DFT results

Q: What does HSE06, with the vacuum from r2SCAN+rVV10 give for a (01-12) slab of UWO6 (R-3, #148)?
A: The surface ionisation energy by HSE06 is 9.67 eV and the surface electron affinity by HSE06 at the most stable face is 6.46 eV.